{"compound": "CsInTe2", "space_group": "Ama2", "method": "HSE06 hybrid DFT", "crystallographic density Dx [g/cm3]": 3.982, "mean nearest-neighbor separation [Å]": 3.080, "length of lattice vector a [Å]": 7.209, "lattice parameter b [Å]": 14.42, "average In-site bond length (4 nearest neighbors) [Å]": 2.804}
{"compound": "PbI2", "space_group": "Pnma", "method": "MGGAC", "hole conductivity effective mass (directional harmonic mean) [mₑ]": 1.283}
{"compound": "Fe2Sn3", "space_group": "P-4c2", "system": "119Sn Mössbauer spectrum", "method": "r2SCAN meta-GGA", "site-averaged isomer shift δIS (CaSnO3 or SnO2 reference) [mm/s]": 2.12}
{"compound": "BeTe (110) contacted by Be", "method": "r2SCAN with HSE06 band edges", "remark": "this method failed a lab check: a barrier's change between two contacts on one III–V crystal; this method failed a lab check: a barrier's change between two nitrides or other such compounds on Si or Ge", "electron Schottky barrier [eV]": 1.13, "hole Schottky barrier [eV]": 1.28}
{"compound": "Rb3Na3MnBr8", "space_group": "R-3m", "method": "r2SCAN+U+rVV10", "magnetization M [Bohr magnetons per atom]": 0.3}
{"compound": "Mn2Ni3Rh3", "space_group": "Pmmm", "method": "r2SCAN meta-GGA", "volume per atom [Å3/atom]": 13}
{"compound": "RuSi4P4", "space_group": "P1", "method": "r2SCAN meta-GGA", "B0 [GPa]": 129}
{"compound": "CuAlTeSe", "space_group": "Cc", "system": "Fe_Cu", "method": "r2SCAN with HSE06 band edges", "E_ZPL (electron capture, initial charge +1) [eV]": 1.24, "Franck-Condon shift dFC for capture of an electron by a center of charge +1 [eV]": 0.13, "avg. phonon energy (e⁻ capture at q = +1) [meV]": 31, "lower bound to the Huang-Rhys S factor for electron capture at a centre in charge state +1": 4.2, "classical nonradiative multiphonon (NMP) barrier for electron capture in charge state +1 [eV]": 2.38, "PL peak position for radiative electron capture by the +1 charge state [eV]": 1.11}
{"compound": "Ba13Nb14O42", "space_group": "P-1", "method": "HSE06 hybrid DFT", "crystallographic density Dx [g/cm3]": 6.62, "formation energy with respect to competing phases [meV per atom]": 17}
{"compound": "calcium scandate", "space_group": "Pnma", "method": "an optimally tuned hybrid (PBE-based)", "calculated direct–fundamental bandgap difference (optimally tuned hybrid functional) [eV]": 0.00, "tuned percentage of short-range HF exchange [%]": 27.3, "WF spread Ω for the orbital used to tune the hybrid [Å²]": 1.10}
{"compound": "72SnO2-28SiO2 glass (mol%)", "method": "r2SCAN with HSE06's shift", "remark": "a learned potential made the glass", "optical constant n at 633 nm": 1.862}
{"compound": "MgCu4Sb", "space_group": "F-43m", "method": "r2SCAN meta-GGA", "plasma energy ħω_p [eV]": 4.90, "rms Fermi velocity ⟨v_F²⟩^(1/2) [×10⁵ m/s]": 6.43, "λ × ρ0 [×10⁻¹⁶ Ω m²]": 14.5}